Calculated properties

Compound & Symmetry & Method & Remark & Magnetic moment [μB/formula unit] \\
\hline
N$_{3}$SSc$_{4}$ & C2/m & DFT (r2SCAN) & - & 0.00 \\
BaIrO$_{3}$ & Pnma & DFT (r2SCAN) & - & 0.00 \\
Y6PtTe2 & P-62m & r2SCAN+rVV10 & - & 2.04 \\
CrFeP$_{4}$RhRu & Pm & DFT (PBEsol) & another spin order may be lower & 0.84 \\
Na3Sm2(BO3)3 & Ama2 & DFT (r2SCAN) & 4f moments left out & 0.00 \\
I$_{2}$Pb & P2$_{1}$/c & r2SCAN+rVV10 & - & 0.00 \\
D019 Co$_{3}$V & - & DFT (r2SCAN) & - & 2.0 \\
AlLiSeTe & Pna2$_{1}$ & HSE06+D3 & - & 0.00 \\